With r²SCAN+rVV10, we obtain for 1L WSSe (Se side down) supported on Zn(0001) a unrelaxed work of separation of 0.438 J/m², a spacing of 3.304 Å, a work function of the contact of 4.172 eV and a change of vacuum level on adding the sheet of 0.655 eV.
Calculations on 1L WSSe (S side down) supported on As(01$\bar{1}$2) with r²SCAN+rVV10 yield a unrelaxed work of separation of 0.371 J/m², a spacing of 3.213 Å, a work function of the contact of 4.437 eV and a change of vacuum level on adding the sheet of -0.642 eV.
With r²SCAN+rVV10, we obtain for monolayer BiOI on W(110) a unrelaxed work of separation of 0.825 J/m², a spacing of 2.652 Å, a work function of the contact of 5.003 eV and a change of vacuum level on adding the sheet of -0.803 eV.
With r²SCAN+rVV10, we obtain for 1L InSe supported on PtTe a unrelaxed work of separation of 0.338 J/m², a spacing of 3.117 Å, a work function of the contact of 4.775 eV and a change of vacuum level on adding the sheet of -0.020 eV.
Calculations on monolayer antimonene on Bi(0001) with r²SCAN+rVV10 yield a unrelaxed work of separation of 0.326 J/m², a spacing of 3.09 Å, a work function of the contact of 4.06 eV and a change of vacuum level on adding the sheet of -0.0724 eV.
Calculations on 1L ZrS$_{2}$ supported on VSe$_{2}$ with r²SCAN+rVV10 yield a unrelaxed work of separation of 0.264 J/m², a spacing of 3.33 Å, a work function of the contact of 5.225 eV and a change of vacuum level on adding the sheet of 0.180 eV.
Calculations on monolayer BiOCl on Pt(111) with r²SCAN+rVV10 yield a unrelaxed work of separation of 0.460 J/m², a spacing of 2.94 Å, a work function of the contact of 5.87 eV and a change of vacuum level on adding the sheet of -0.661 eV.
With r²SCAN+rVV10, we obtain for 1L arsenene supported on Ti(11$\bar{2}$0) (remark: the sheet didn't stay whole) a unrelaxed work of separation of 5.85 J/m², a spacing of 1.25 Å, a work function of the contact of 3.28 eV and a change of vacuum level on adding the sheet of 1.35 eV.
Calculations on monolayer α-In2Se3 (octahedral In down) on Ni(111) with r²SCAN+rVV10 (remark: the sheet didn't stay whole) yield a unrelaxed work of separation of 1.968 J/m², a spacing of 1.995 Å, a work function of the contact of 4.991 eV and a change of vacuum level on adding the sheet of -0.883 eV.
With r²SCAN+rVV10, we obtain for 1L GaTe supported on graphite a unrelaxed work of separation of 0.267 J/m², a spacing of 3.65 Å, a work function of the contact of 4.31 eV and a change of vacuum level on adding the sheet of 0.254 eV.
With r²SCAN+rVV10, we obtain for 1L antimonene supported on Ru(10$\bar{1}$1) (remark: the sheet didn't stay whole) a unrelaxed work of separation of 3.453 J/m², a spacing of 1.957 Å, a work function of the contact of 5.088 eV and a change of vacuum level on adding the sheet of -0.773 eV.
With r²SCAN+rVV10, we obtain for 1L GeS supported on Al(111) a unrelaxed work of separation of 0.572 J/m², a spacing of 2.80 Å, a work function of the contact of 4.11 eV and a change of vacuum level on adding the sheet of 0.101 eV.
With r²SCAN+rVV10, we obtain for 1L BiOI supported on PtTe$_{2}$ a unrelaxed work of separation of 0.231 J/m², a spacing of 3.66 Å, a work function of the contact of 4.40 eV and a change of vacuum level on adding the sheet of 0.126 eV.
With r²SCAN+rVV10, we obtain for 1L ZrSe$_{3}$ supported on Bi(0001) (remark: the sheet didn't stay whole) a unrelaxed work of separation of 0.562 J/m², a spacing of 2.874 Å, a work function of the contact of 4.208 eV and a change of vacuum level on adding the sheet of 1.236 eV.
With r²SCAN+rVV10, we obtain for monolayer α-In2Se3 (tetrahedral In down) on ZrC(100) a unrelaxed work of separation of 0.419 J/m², a spacing of 3.159 Å, a work function of the contact of 4.053 eV and a change of vacuum level on adding the sheet of 1.460 eV.
With r²SCAN+rVV10, we obtain for 1L SnSe$_{2}$ supported on ZrC(100) a unrelaxed work of separation of 0.902 J/m², a spacing of 2.84 Å, a work function of the contact of 4.11 eV and a change of vacuum level on adding the sheet of 0.932 eV.